Formula; Space group; Case; Method; Remark; Result
OsNaCsO₄; I4̄, No. 82; -; MACE-MPA-0 (machine-learned potential); without LO-TO splitting; top zone-centre optical mode 857 cm^-1
Sr3Lu2O6; I4/mmm; -; DFT-r2SCAN; -; "in-plane electron effective mass m*ab 0.42 m_e; c-axis electron effective mass 0.45 m_e"
MgRb₂I₄; I4/mmm, No. 139; -; DFT-HSE06; -; mean atomic volume 44.4 Å3/atom
MnOs3; P63/mmc; -; DFT-r2SCAN; -; magnetic moment per atom 0.28 μB per atom
AlCd₂AgS₄; I4̄2m, No. 121; Ag vacancy (V_Ag), optimal growth conditions for forming the defect; r2SCAN with HSE06 band edges; further charges may be stable; "formation energy (charge +1, Fermi level at VBM) 1.34 eV; formation energy (charge 0, Fermi level at VBM) 1.42 eV; formation energy (charge -1, Fermi level at VBM) 1.65 eV"
TmHI₂; R3m, No. 160; -; DFT-HSE06; 4f levels left out; calculated VBM–CBM gap 3.69 eV
Pu₂LaRb₃S₆; C2/m, No. 12; -; r2SCAN+rVV10; -; "Pu 5f orbital occupancy per atom 5.3; Pu 5f-band center vs. VBM (occupied states) -0.68 eV; S 3p orbital occupancy per atom 4.8; S 3p-band center vs. VBM (occupied states) -2.68 eV"
TiZrBa₂O₆; Fm3̄m, No. 225; uniaxial strain ∥ [111]: +1.5%; MACE-MPA-0 (machine-learned potential); -; mean atomic volume 14.3 Å3/atom
MgPSe₃; R3̄, No. 148; two-dimensional (2D) nanosheet, layer count 3; HSE06+D3; -; energy of cleavage 0.21 J/m2
PtS2; R-3m; O on S's site, in the growth that favours it most; r2SCAN+rVV10 with HSE06 band edges; -; defect formation energy E^f for a mid-gap Fermi level 1.36 eV
CrPdLaO₆; P3̄1c, No. 163; -; DFT-r2SCAN; -; "valence-band effective DOS at 300 K 6e+20 cm^-3; energy separation to the next valence band of the same spin 0.00 eV; absolute VBM↑–VBM↓ separation 0.46 eV"
BiI₂Br; C2/m, No. 12; -; r2SCAN shifted to the HSE06 gap + SOC; -; "calculated onset energy in excess of the band gap Eg 0.15 eV; direct absorption edge (α = 10 μm⁻¹) 2.34 eV; α_dir(589 nm) 1.8 per μm; photovoltaic efficiency limit of a 0.5 μm film from direct optical transitions 18.6 %"
TiBa₄P₄; P4̄3n, No. 218; calculated at 300 K; r2SCAN+rVV10; -; "lattice heat conductivity 2.0 W/(m·K); isotopically pure lattice thermal conductivity 2.0 W/(m·K); κL at 100 nm grain size 1.1 W/(m·K); lattice thermal diffusivity αL 1.6 mm²/s; constant-volume volumetric heat capacity ρc_v 1.23 MJ/(m³ K); heat-capacity-weighted anharmonic linewidth (% of frequency) 2.9"
CuNi₃CaB; P6/mmm, No. 191; -; PBEsol+DMFT; -; "maximum long-time d-shell magnetic moment in the paramagnetic phase 0.033 μ_B; highest instantaneous on-site magnetic moment of the d electrons 0.984 μ_B; quasiparticle mass enhancement 1.178"
YBS₃O₁₂; C2/c, No. 15; N on the O site (N_O), crystallographic site 8f, atomic coordinates (0.03, 0.25, 0.88); DFT-HSE06; -; "trap level Et − Ev (+2/+1) 0.52 eV; trap depth Ec − Et (+2/+1) 7.05 eV; trap level Et − Ev (+1/0) 1.49 eV; trap depth Ec − Et (+1/0) 6.07 eV; trap level Et − Ev (0/-1) 2.88 eV; trap depth Ec − Et (0/-1) 4.69 eV"
FeMgF₄; Cmmm, No. 65; (010) slab, F termination above MgFeF₂, from the bulk band edges; r2SCAN+U; -; surface electron affinity (EA) 2.90 eV